Computed values

When ZrTaRu2 (No. 225) is calculated with r²SCAN, the states at the Fermi level per eV per atom of its element (Zr 4d) is 0.46, the states at the Fermi level per eV per atom of its element (Ta 5d) is 0.73 and the states at the Fermi level per eV per atom of its element (Ru 4d) is 0.78. When CeMgPd5P2 (No. 123) is calculated with r²SCAN, the states at the Fermi level per eV per atom of its element (Ce 5d) is 0.33, the states at the Fermi level per eV per atom of its element (Ce 4f) is 0.29, the states at the Fermi level per eV per atom of its element (Pd 4d) is 0.16 and the states at the Fermi level per eV per atom of its element (P 3p) is 0.16. When CaYMgGa (F-43m) is calculated with r²SCAN, the states at the Fermi level per eV per atom of its element (Ca 3d) is 0.45, the states at the Fermi level per eV per atom of its element (Y 4d) is 0.75, the states at the Fermi level per eV per atom of its element (Ga 4s) is 0.036 and the states at the Fermi level per eV per atom of its element (Ga 4p) is 0.092. We ran r²SCAN on Ti6C3O2 (No. 12) and found that its states at the Fermi level per eV per atom of its element (Ti 3d) is 0.50, its states at the Fermi level per eV per atom of its element (C 2p) is 0.044 and its states at the Fermi level per eV per atom of its element (O 2p) is 0.050.